DFT results

Compound	Space group	Functional	Result
monoclinic SnBa2SbAs	P21/m, monoclinic	r2SCAN+rVV10	band centre from the valence band top (filled shells, Sb 5s) -9.08 eV; electrons per atom (filled shells, Sb 5p) 4.1; band centre from the valence band top (filled shells, Sb 5p) -2.12 eV; electrons per atom (filled shells, As 4s) 1.8; band centre from the valence band top (filled shells, As 4s) -10.00 eV; electrons per atom (filled shells, As 4p) 4.6
monoclinic Ce2NaRb3Se6	C2/m, monoclinic	r2SCAN+rVV10	band centre from the valence band top (filled shells, Se 4p) -0.94 eV
Ba2ThS6	P42/nmc	r2SCAN+rVV10	band centre from the valence band top (filled shells, S 3p) -2.37 eV
orthorhombic Tl3HBr4	Pmn21, orthorhombic	r2SCAN+rVV10	band centre from the valence band top (filled shells, Br 4p) -1.87 eV
Rb2Ag2PuSe4	C2/m	r2SCAN+rVV10	band centre from the valence band top (filled shells, Pu 5f) -1.42 eV; electrons per atom (filled shells, Se 4p) 4.7; band centre from the valence band top (filled shells, Se 4p) -2.20 eV
orthorhombic KH2SeI	Pmma, orthorhombic	r2SCAN+rVV10	band centre from the valence band top (filled shells, I 5p) -0.58 eV
BaSn5Te6	C2/m	r2SCAN+rVV10	band centre from the valence band top (filled shells, Te 5s) -11.22 eV; electrons per atom (filled shells, Te 5p) 4.5; band centre from the valence band top (filled shells, Te 5p) -2.60 eV
monoclinic AlCs6Sb3	P21/m, monoclinic	r2SCAN+rVV10	band centre from the valence band top (filled shells, Sb 5p) -0.93 eV
monoclinic ZnTlRbI4	P21/m, monoclinic	r2SCAN+rVV10	band centre from the valence band top (filled shells, Zn 3d) -6.01 eV; electrons per atom (filled shells, I 5p) 5.5; band centre from the valence band top (filled shells, I 5p) -1.19 eV
KBiGeTe3	P3m1	r2SCAN+rVV10	band centre from the valence band top (filled shells, Ge 4s) -6.80 eV; electrons per atom (filled shells, Ge 4p) 2.1; electrons per atom (filled shells, Te 5s) 1.8; band centre from the valence band top (filled shells, Te 5s) -10.51 eV; electrons per atom (filled shells, Te 5p) 4.5; band centre from the valence band top (filled shells, Te 5p) -1.91 eV
monoclinic InCo2Br8	C2/m, monoclinic	r2SCAN+U+rVV10	band centre from the valence band top (filled shells, Br 4p) -1.76 eV
rhombohedral C9H27Ge4	R-3, rhombohedral	r2SCAN+rVV10	band centre from the valence band top (filled shells, H 1s) -4.83 eV
monoclinic BiCsGeTe3	P21/m, monoclinic	r2SCAN+rVV10	band centre from the valence band top (filled shells, Ge 4s) -7.39 eV; electrons per atom (filled shells, Ge 4p) 2.3; electrons per atom (filled shells, Te 5s) 1.8; band centre from the valence band top (filled shells, Te 5s) -10.53 eV; electrons per atom (filled shells, Te 5p) 4.5; band centre from the valence band top (filled shells, Te 5p) -1.92 eV
GaAs	-	DFT (r2SCAN)	band centre from the valence band top (filled shells, As 4p) -3.07 eV
Na2Ga2Te3S	C2	r2SCAN+rVV10	band centre from the valence band top (filled shells, Te 5p) -1.67 eV; electrons per atom (filled shells, S 3p) 4.8; band centre from the valence band top (filled shells, S 3p) -2.58 eV
orthorhombic AuYBaSeS2	Cmcm, orthorhombic	r2SCAN+rVV10	band centre from the valence band top (filled shells, Se 4p) -2.72 eV; electrons per atom (filled shells, S 3p) 5.0; band centre from the valence band top (filled shells, S 3p) -2.57 eV